Within r2SCAN, magnesium indium sulfide (space group P3m1, No. 156) is found to have a unit-cell volume of 339.8 Å³ and a number of formula units Z of 2.
Within r2SCAN+rVV10, As4 Hg3 I2 O12 (space group C2/c, No. 15) is found to have a unit-cell volume (84 atoms) of 1376 Å³.